{"formula": "Ba3 O5 Si1", "sg": "I4/mcm", "xc": "PBEsol", "total magnetic moment [μB per formula unit]": 0.00}
{"formula": "Al2 Ir1 Ni3 Ti6", "sg": "P3m1", "xc": "AM05", "total magnetic moment [μB per formula unit]": 0.02}
{"formula": "Mg2 Se4 Sn1", "sg": "P4122", "xc": "r²SCAN+rVV10", "total magnetic moment [μB per formula unit]": 0.00}
{"formula": "Cu1 Gd1 O2", "sg": "P63/mmc", "xc": "PBEsol+D3", "remark": "other calculations of this phase find no net moment", "total magnetic moment [μB per formula unit]": 7.0}
{"formula": "Na2 O2 Pd1", "sg": "Immm", "xc": "r2SCAN", "total magnetic moment [μB per formula unit]": 0.00}
{"formula": "Ba2Ag2Te3", "sg": "C2/m", "xc": "r2SCAN", "total magnetic moment [μB per formula unit]": 0.00}
{"formula": "F7 Hf1 K1 Mn1", "sg": "Cmcm", "xc": "r2SCAN", "remark": "another spin order may be lower", "total magnetic moment [μB per formula unit]": 5.0}
{"formula": "Cr2ZrVO6", "sg": "P-31c", "xc": "r2SCAN", "total magnetic moment [μB per formula unit]": 0.00}
{"formula": "Ce2ReAl3", "sg": "P63/mmc", "xc": "r2SCAN", "total magnetic moment [μB per formula unit]": 0.00}
{"formula": "Hf2 Ni1 Sb1", "sg": "P21/m", "xc": "r2SCAN", "total magnetic moment [μB per formula unit]": 0.25}
{"formula": "Ac1 Ba2 O6 Sb1", "sg": "R-3", "xc": "r²SCAN+rVV10", "total magnetic moment [μB per formula unit]": 0.00}
{"formula": "Mn1 O6 Pb2 Ti1", "sg": "P4/mmm", "xc": "PBE", "remark": "another spin order may be lower", "total magnetic moment [μB per formula unit]": 3.00}
{"formula": "BaB4O7", "sg": "Pmn21", "xc": "r2SCAN", "total magnetic moment [μB per formula unit]": 0.00}
{"formula": "Gd1 In3 O12 Sc4", "sg": "P3m1", "xc": "B3LYP", "remark": "another spin order may be lower", "total magnetic moment [μB per formula unit]": 7.0}
{"formula": "K2NiF4-type La2NiO4", "xc": "r²SCAN+rVV10", "total magnetic moment [μB per formula unit]": 0.00}
{"formula": "CuPdO2", "sg": "Pmmm", "xc": "r2SCAN", "total magnetic moment [μB per formula unit]": 0.00}
{"formula": "Ba1 O3 V1", "sg": "R-3m", "xc": "PBEsol", "remark": "doubtful: the k-mesh, or the interpolation on it, may be too coarse", "total magnetic moment [μB per formula unit]": 0.21}
{"formula": "Ag2 Ba1", "sg": "P6/mmm", "xc": "LDA", "total magnetic moment [μB per formula unit]": 0.00}
{"formula": "HfCo4Ga3", "sg": "P4/mmm", "xc": "r2SCAN", "total magnetic moment [μB per formula unit]": 0.00}
{"formula": "Co2 F8 K2 Sr1", "sg": "R-3m", "xc": "PBE+U", "remark": "another spin order may be lower", "total magnetic moment [μB per formula unit]": 6.01}
{"formula": "MgHgF4", "sg": "P21/c", "xc": "r²SCAN+rVV10", "total magnetic moment [μB per formula unit]": 0.00}
{"formula": "Cl4 Mo1 O1 Tl1", "sg": "C2", "xc": "HSE06", "remark": "another spin order may be lower", "total magnetic moment [μB per formula unit]": 1.00}
{"formula": "Co1 Hf1 In1 Ni1", "sg": "I-4m2", "xc": "LDA", "total magnetic moment [μB per formula unit]": 0.00}
{"formula": "Mg1 Mn1 Si1", "sg": "P4/nmm", "xc": "r2SCAN", "remark": "other calculations of this phase find no net moment", "total magnetic moment [μB per formula unit]": 2.46}
{"formula": "Al3 La4 O10", "sg": "I4/mmm", "xc": "r2SCAN", "total magnetic moment [μB per formula unit]": 0.00}
{"formula": "Nb21S8", "sg": "I4/m", "xc": "r2SCAN", "total magnetic moment [μB per formula unit]": 0.00}
{"formula": "Co2 K1 O3", "sg": "Cc", "xc": "r²SCAN+U+rVV10", "total magnetic moment [μB per formula unit]": 1.00}
{"formula": "Zn5Te4Se", "sg": "I-4", "xc": "r²SCAN+rVV10", "total magnetic moment [μB per formula unit]": 0.00}
{"formula": "Co4 Cu1 Pd1", "sg": "P-6", "xc": "PBEsol", "remark": "another spin order may be lower", "total magnetic moment [μB per formula unit]": 7.13}
{"formula": "As5 Ca2 Cu6", "sg": "I4/mmm", "xc": "r2SCAN", "total magnetic moment [μB per formula unit]": 0.00}
{"formula": "Ir1 La1 Sn1", "sg": "P-62m", "xc": "r2SCAN", "total magnetic moment [μB per formula unit]": 0.00}
{"formula": "Li8 Mn1 Si3 Zn1", "sg": "R3c", "xc": "PBE", "total magnetic moment [μB per formula unit]": 0.00}